Computed values

At the HSE06 + SOC level, LiNbO3-type PbZnO3 shows an electrical conductivity per relaxation time σ/τ of the undoped material at 900 K of 0.011 ×10¹⁸ per Ω m s.

At the r2SCAN + SOC level, Sr6Se5 (C2/m) (remark: The undoped crystal's own electrons and holes change the coefficient by 10 μV/K or more up to 10¹⁸ per cm³ at 300 K, up to 10²⁰ at 600 K and up to 10²⁰ at 900 K, and the second set's often at heavier doping and lower temperature too. Those values, of which some even have their sign reversed, hang on the gap, and on giving electrons and holes the same relaxation time. r2SCAN usually makes a gap too narrow. HSE06 gives these bands a gap of 0.71 eV) shows an undoped σ/τ along the least conducting axis at 300 K of 0.0018 ×10¹⁸ per Ω m s, an undoped σ/τ along the least conducting axis at 600 K of 0.28 ×10¹⁸ per Ω m s and an undoped σ/τ along the least conducting axis at 900 K of 1.7 ×10¹⁸ per Ω m s.

According to HSE06 + SOC, BaCaSn (#62) has an electrical conductivity per relaxation time σ/τ of the undoped material at 300 K of 3.7e-05 ×10¹⁸ per Ω m s, an electrical conductivity per relaxation time σ/τ of the undoped material at 600 K of 0.025 ×10¹⁸ per Ω m s and an electrical conductivity per relaxation time σ/τ of the undoped material at 900 K of 0.27 ×10¹⁸ per Ω m s.

At the HSE06 + SOC level, Zn2TeSe (R3m) shows an intrinsic a-axis conductivity normalised by the relaxation time τ at 600 K of 1.4e-05 ×10¹⁸ per Ω m s, an intrinsic a-axis conductivity normalised by the relaxation time τ at 900 K of 0.0015 ×10¹⁸ per Ω m s, a conductivity-to-relaxation-time ratio (undoped, c direction, 600 K) of 8.9e-06 ×10¹⁸ per Ω m s and a conductivity-to-relaxation-time ratio (undoped, c direction, 900 K) of 0.00098 ×10¹⁸ per Ω m s.

According to r2SCAN + SOC, Cu3NbSe3S (R3m) has an intrinsic a-axis conductivity normalised by the relaxation time τ at 900 K of 0.00080 ×10¹⁸ per Ω m s and a conductivity-to-relaxation-time ratio (undoped, c direction, 900 K) of 0.00077 ×10¹⁸ per Ω m s.

According to HSE06 + SOC, Sr3Si2As4 (#15) has an intrinsic conductivity normalised by the scattering time τ along the axis of highest σ at 900 K of 0.0012 ×10¹⁸ per Ω m s, a relaxation-time-normalized conductivity at 900 K (undoped, second-highest principal value) of 0.0010 ×10¹⁸ per Ω m s and an undoped σ/τ along the least conducting axis at 900 K of 0.00053 ×10¹⁸ per Ω m s.

According to r2SCAN + SOC, Sr4CaTe5 (I4/mmm) has an intrinsic a-axis conductivity normalised by the relaxation time τ at 900 K of 0.00011 ×10¹⁸ per Ω m s and a conductivity-to-relaxation-time ratio (undoped, c direction, 900 K) of 9.3e-05 ×10¹⁸ per Ω m s.

At the r2SCAN + SOC level, Ba2HfSe2S2 (#139) (remark: The undoped crystal's own electrons and holes change the coefficient by 10 μV/K or more up to 10¹⁹ per cm³ at 900 K, and the second set's often at heavier doping and lower temperature too. Those values hang on the gap, and on giving electrons and holes the same relaxation time. r2SCAN usually makes a gap too narrow. HSE06 gives these bands a gap of 1.27 eV) shows an intrinsic a-axis conductivity normalised by the relaxation time τ at 600 K of 0.0025 ×10¹⁸ per Ω m s, an intrinsic a-axis conductivity normalised by the relaxation time τ at 900 K of 0.083 ×10¹⁸ per Ω m s, a conductivity-to-relaxation-time ratio (undoped, c direction, 600 K) of 0.00073 ×10¹⁸ per Ω m s and a conductivity-to-relaxation-time ratio (undoped, c direction, 900 K) of 0.017 ×10¹⁸ per Ω m s.

According to r2SCAN + SOC, PbSnTe2 (#123) (remark: The undoped crystal's own electrons and holes change the coefficient by 10 μV/K or more up to 10¹⁹ per cm³ at 300 K, up to 10¹⁹ at 600 K and up to 10²⁰ at 900 K, and the second set's often at heavier doping and lower temperature too. Those values hang on the gap, and on giving electrons and holes the same relaxation time. r2SCAN usually makes a gap too narrow. HSE06 gives these bands a gap of 0.04 eV) has an intrinsic a-axis conductivity normalised by the relaxation time τ at 600 K of 5.0 ×10¹⁸ per Ω m s, an intrinsic a-axis conductivity normalised by the relaxation time τ at 900 K of 9.4 ×10¹⁸ per Ω m s, a conductivity-to-relaxation-time ratio (undoped, c direction, 600 K) of 4.9 ×10¹⁸ per Ω m s and a conductivity-to-relaxation-time ratio (undoped, c direction, 900 K) of 9.2 ×10¹⁸ per Ω m s.

According to r2SCAN + SOC, NbSiAs (P4/nmm) (remark: The undoped crystal's own electrons and holes change the coefficient by 10 μV/K or more up to 10²¹ per cm³ at 300 K, up to 10²¹ at 600 K and up to 10²¹ at 900 K, and the second set's often at heavier doping and lower temperature too. Those values, of which some even have their sign reversed, hang on the overlap, and on giving electrons and holes the same relaxation time. r2SCAN can close a real gap. HSE06 gives these bands no gap) has an intrinsic a-axis conductivity normalised by the relaxation time τ at 300 K of 86 ×10¹⁸ per Ω m s, an intrinsic a-axis conductivity normalised by the relaxation time τ at 600 K of 98 ×10¹⁸ per Ω m s, an intrinsic a-axis conductivity normalised by the relaxation time τ at 900 K of 110 ×10¹⁸ per Ω m s, a conductivity-to-relaxation-time ratio (undoped, c direction, 300 K) of 68 ×10¹⁸ per Ω m s, a conductivity-to-relaxation-time ratio (undoped, c direction, 600 K) of 79 ×10¹⁸ per Ω m s and a conductivity-to-relaxation-time ratio (undoped, c direction, 900 K) of 86 ×10¹⁸ per Ω m s.

According to HSE06 + SOC, HgSnSe (P3m1) has an electrical conductivity per relaxation time σ/τ of the undoped material at 300 K of 47 ×10¹⁸ per Ω m s, an electrical conductivity per relaxation time σ/τ of the undoped material at 600 K of 53 ×10¹⁸ per Ω m s and an electrical conductivity per relaxation time σ/τ of the undoped material at 900 K of 64 ×10¹⁸ per Ω m s.

According to r2SCAN + SOC, Mg2PdO4 (Imma) (remark: The undoped crystal's own electrons and holes change the coefficient by 10 μV/K or more up to 10¹⁹ per cm³ at 900 K, and the second set's often at heavier doping and lower temperature too. Those values hang on the gap, and on giving electrons and holes the same relaxation time. r2SCAN usually makes a gap too narrow. HSE06 gives these bands a gap of 2.47 eV) has an electrical conductivity per relaxation time σ/τ of the undoped material at 600 K of 0.00037 ×10¹⁸ per Ω m s and an electrical conductivity per relaxation time σ/τ of the undoped material at 900 K of 0.021 ×10¹⁸ per Ω m s.

According to HSE06 + SOC, CaIn2As2 (#166) has an electrical conductivity per relaxation time σ/τ of the undoped material at 600 K of 0.028 ×10¹⁸ per Ω m s and an electrical conductivity per relaxation time σ/τ of the undoped material at 900 K of 0.23 ×10¹⁸ per Ω m s.

At the HSE06 + SOC level, CaAu2SnS4 (#23) shows an intrinsic a-axis conductivity normalised by the relaxation time τ at 900 K of 4.2e-05 ×10¹⁸ per Ω m s, an intrinsic b-axis conductivity normalised by the relaxation time τ at 900 K of 6.1e-05 ×10¹⁸ per Ω m s and a conductivity-to-relaxation-time ratio (undoped, c direction, 900 K) of 3.6e-05 ×10¹⁸ per Ω m s.

According to HSE06 + SOC, MoNiP2 (#194) has an intrinsic a-axis conductivity normalised by the relaxation time τ at 300 K of 210 ×10¹⁸ per Ω m s, an intrinsic a-axis conductivity normalised by the relaxation time τ at 600 K of 210 ×10¹⁸ per Ω m s, an intrinsic a-axis conductivity normalised by the relaxation time τ at 900 K of 220 ×10¹⁸ per Ω m s, a conductivity-to-relaxation-time ratio (undoped, c direction, 300 K) of 260 ×10¹⁸ per Ω m s, a conductivity-to-relaxation-time ratio (undoped, c direction, 600 K) of 260 ×10¹⁸ per Ω m s and a conductivity-to-relaxation-time ratio (undoped, c direction, 900 K) of 260 ×10¹⁸ per Ω m s.

At the r2SCAN + SOC level, Sr2CrN3 (#2) (remark: The undoped crystal's own electrons and holes change the coefficient by 10 μV/K or more up to 10¹⁸ per cm³ at 600 K and up to 10¹⁹ at 900 K, and the second set's often at heavier doping and lower temperature too. Those values, of which some even have their sign reversed, hang on the gap, and on giving electrons and holes the same relaxation time. r2SCAN usually makes a gap too narrow. HSE06 gives these bands a gap of 1.94 eV) shows an electrical conductivity per relaxation time σ/τ of the undoped material at 600 K of 0.0019 ×10¹⁸ per Ω m s and an electrical conductivity per relaxation time σ/τ of the undoped material at 900 K of 0.055 ×10¹⁸ per Ω m s.